Compound & Symmetry & Theory & Energy above hull [meV/atom] & Cohesive energy [eV/atom] & States at Fermi level [per eV per atom] & Unenhanced Sommerfeld coefficient [mJ/(mol K²)] & Density [g/cm³] \\
\hline
TiCuZn & P4/nmm & r²SCAN & 85 & 3.48 & 0.29 & 2.04 & 6.95 \\